Computed values

With HSE06, we obtain for AgCoInF6 (P-31c) a sizes of the largest moments within atomic spheres (Co) of 2.66 μB.

With HSE06, we obtain for RbCo2ScCl8 (C2/m) a sizes of the largest moments within atomic spheres (Co) of 2.58 μB.

With HSE06, we obtain for Ce4YN5 (I4/mmm) a sizes of the largest moments within atomic spheres (Ce) of 0.86 μB.

Calculations on Cs2Rb4ZnFeO5 (Cm) with HSE06 yield a sizes of the largest moments within atomic spheres (Fe) of 3.27 μB and a sizes of the largest moments within atomic spheres (O) of 0.14 μB.

With HSE06, we obtain for CaV4O8 (C2/m) a sizes of the largest moments within atomic spheres (V) of 1.47 μB.

With HSE06, we obtain for NaMnCrCl6 (P-31c) a sizes of the largest moments within atomic spheres (Mn) of 4.51 μB and a sizes of the largest moments within atomic spheres (Cr) of 2.78 μB.

With HSE06, we obtain for K6O3Cl (P21/m) a sizes of the largest moments within atomic spheres (O) of 0.49 μB.

With HSE06, we obtain for ZnGe2VO6 (P21/c) a sizes of the largest moments within atomic spheres (V) of 2.24 μB.

Calculations on CeO (cerium monoxide) (Fm-3m) with HSE06 yield a sizes of the largest moments within atomic spheres (Ce) of 0.95 μB.

With HSE06, we obtain for C10H18AuClCuN4O4 (C2221) a sizes of the largest moments within atomic spheres (Cu) of 0.71 μB.

With HSE06, we obtain for Na3NiGa2O6 (C2/m) a sizes of the largest moments within atomic spheres (Ni) of 0.90 μB.

Calculations on Sr2InHfO6 (P21/c) with HSE06 yield a sizes of the largest moments within atomic spheres (O) of 0.23 μB.

With HSE06, we obtain for Ca6Al3Si8N18 (P1) a sizes of the largest moments within atomic spheres (N) of 0.46 μB.

Calculations on Sr2VF7 (P21/c) with HSE06 yield a sizes of the largest moments within atomic spheres (V) of 1.57 μB.

With HSE06, we obtain for CsTlCoCl4 (P21/m) a sizes of the largest moments within atomic spheres (Co) of 2.58 μB.

With HSE06, we obtain for Na3MnIn3Br8 (R-3m) a sizes of the largest moments within atomic spheres (Mn) of 4.59 μB.